First-principles data

[DFT (r2SCAN)] intermetallic Y5GaAl4 in P4/mmm, #123: average Y Bader charge = 1.36 e, average Ga Bader charge = -1.44 e, average Al Bader charge = -1.34 e
[DFT (PBEsol)] CdZrSeO6 in P312, #149: formation energy = -1.65 eV atom⁻¹
[r2SCAN+rVV10] TlLa2CuSe4 in Cmcm: EFG V_zz (Tl) = 5.88 ×10²¹ V/m², asymmetry parameter η of the Tl EFG tensor = 0.25, EFG V_zz (La) = 0.93 ×10²¹ V/m², asymmetry parameter η of the La EFG tensor = 0.26, absolute value of the nuclear quadrupole coupling constant of lanthanum = 4.62 MHz, La NQR frequency ν_NQR (highest line) = 0.982 MHz
[r2SCAN + spin-orbit coupling] Fr2VSeS2 in C2/m, #12: hole-band spin splitting = 0.00 meV, linear spin-splitting coefficient for holes = 0.00 eV Å, spin-orbit-induced spin splitting in the conduction band = 0.00 meV, spin-splitting strength α in the conduction band = 0.00 eV Å
[DFT (r2SCAN)] Si, substitutional B paired with a Ni interstitial: pairing energy for (B_Si-Ni_i)^{-} formed from B_Si^{-} + Ni_i^{0} (positive if bound) = 0.14 eV
[DFT (r2SCAN)] Ba2Nb2O7 in Cmc21, at 300 K: median velocity of phonons carrying heat along the worst-conducting direction = 3.0 km/s, median relaxation time of heat-carrying phonons along the lowest-κ direction = 59 ps
[r2SCAN+D3(BJ)] TaNbS4 (tantalum niobium sulfide) in P-3m1, #164, 1:1 superlattice: mean atomic volume = 19.3 Å3/atom
[DFT (r2SCAN)] Ba2CaIrO6 in Fm-3m: net magnetisation per magnetic atom with non-collinear spins allowed = 0.00 Bohr magnetons
[DFT (r2SCAN)] NaBaPdH3 (sodium barium palladium hydride) in P63/mmc, #194, (0001) face, top layer half a layer of Na, then BaPdH3, from the bulk band edges: valence band maximum below the vacuum level = 2.65 eV
[LAK] BeAg2SnSe4 in I-42m: computed widest gap in the density of states around E_F = 0.497 eV, computed energy of the lowest unoccupied state relative to the highest occupied state = 0.497 eV
[r2SCAN+rVV10] amorphous silicon-boron-nitrogen (24 at.% Si, 67 at.% B and 9 at.% N, 2.292 g/cc) (remark: a learned potential made the glass): isochoric specific heat capacity from harmonic phonons at 100 K = 0.235 kJ/(kg K), isochoric specific heat capacity from harmonic phonons at 150 K = 0.447 kJ/(kg K), isochoric specific heat capacity from harmonic phonons at 200 K = 0.647 kJ/(kg K), isochoric specific heat capacity from harmonic phonons at 250 K = 0.820 kJ/(kg K), isochoric specific heat capacity from harmonic phonons at 300 K = 0.962 kJ/(kg K), isochoric specific heat capacity from harmonic phonons at 400 K = 1.17 kJ/(kg K)
[r2SCAN with HSE06 band edges] wolframite-type MgMoO4 in P2/c, #13, Mo-on-Mg antisite: number of unpaired electrons in the +4 charge state = 0.00, number of unpaired electrons in the +3 charge state = 1, number of unpaired electrons in the +2 charge state = 2, number of unpaired electrons in the +1 charge state = 3
[DFT (r2SCAN)] Zr6Sb2As in Amm2, #38: spectral position of the reflectivity minimum = 420 nm, reflectance at the dip minimum = 38 %
[DFT (r2SCAN)] MgB13H11 in C2/m, #12: mean atomic volume = 12.3 Å3/atom
[r2SCAN+U] LaMnSbO6 in P312, (0001) surface, ending in half a plane of La over 3 O, from the bulk band edges: E_vac − E_CBM = 1.78 eV
[DFT (r2SCAN)] Hf2TiAlN in P4/mmm: NN Ti–N separation = 2.01 angstrom, NN Hf–N separation = 2.22 angstrom, NN Hf–Al separation = 3.00 angstrom
[r2SCAN+rVV10] GePS in Pnna, #52: NN Ge–S separation = 2.22 angstrom, closest P–P contact distance = 2.22 angstrom
[MACE-MPA-0 (machine-learned potential)] LiAg5In2Al4Se12 in I-4, #82: formation energy = -0.65 eV atom⁻¹
[MACE-MPA-0 (machine-learned potential)] intermetallic Mo3Rh5 in Amm2, #38: polycrystalline shear modulus in the Voigt-Reuss-Hill approximation = 137.9 GPa, Young's modulus E in the Hill approximation = 355.8 GPa, polycrystalline Poisson's ratio ν (Hill average) = 0.291, v_L (polycrystal) = 6.378 km/s, v_t (polycrystal) = 3.465 km/s, Debye temperature Θ_D from the average sound velocity = 471.9 K
[r2SCAN+D3(BJ)] C5H6O2 in P21/c, #14, at 1.5 GPa: maximum first-shell bond length around carbon = 1.457 angstrom
[r2SCAN+rVV10] CBi2 in P4/mmm, #123: magnetic moment = 0.00 μB per atom
[LDA (VWN)] Sc2TiGeC in P4/mmm: D(E) averaged from about 0.2 eV below to about 0.2 eV above E_F = 0.706 states/eV per atom
[DFT (r2SCAN)] VGe2 in Fddd: vanadium 3d density of states at the Fermi energy per eV per vanadium atom = 0.81, germanium 4s density of states at the Fermi energy per eV per germanium atom = 0.020, germanium 4p density of states at the Fermi energy per eV per germanium atom = 0.22
[DFT (r2SCAN)] Mg3In2Se6 (magnesium indium selenide) in R3, #146, (10-10) face: specific surface energy = 0.48 J/m^2
[DFT (r2SCAN)] YSc5P6 (yttrium scandium phosphide) in C2/m, #12: compression modulus = 100 GPa
[DFT (r2SCAN)] Ni5As (nickel arsenide) in Cmmm, #65: closest Ni–Ni contact distance = 2.46 angstrom, NN Ni–As separation = 2.49 angstrom
[r2SCAN+DMFT at 600 K with U = 6.6 eV and a fixed double counting] Fe2Pt in I4/mmm, u: 6.6, double counting: fixed, bands: r2scan, kelvin: 600: share of the density of states projected onto magnetic ions at the poorer gap edge in dynamical mean-field theory (0 if there is no gap or a wide band sets it) = 0.00 %
[DFT (r2SCAN)] intermetallic Ni4GaAl in C2/m, #12: R at λ = 450 nm = 43 %, R at λ = 550 nm = 53 %, R at λ = 633 nm = 58 %, R at λ = 650 nm = 59 %
[r2SCAN+rVV10] U(PO4)F2 in Pmmn, #59: EFG V_zz (P) = -1.22 ×10²¹ V/m², asymmetry parameter η of the P EFG tensor = 0.49, EFG V_zz (F) = 3.22 ×10²¹ V/m², asymmetry parameter η of the F EFG tensor = 0.24
[r2SCAN+rVV10] Cs2Y2SeS3 in P3m1, #156: E above hull = 3 meV per atom, atomisation energy per atom = 4.92 eV atom⁻¹, density ρ = 4.37 g/cm3
[DFT (r2SCAN)] La4Ni2C5 in Pmm2: N(E_F) = 0.46 per eV per atom
[DFT (r2SCAN)] Ca2TiGeO6 in P4/mmm, #123: band gap pressure coefficient = 17.3 meV/GPa, computed band gap volume deformation potential = -3.47 eV, computed a_V (lowest direct gap) = -3.61 eV, bulk modulus B = 201 GPa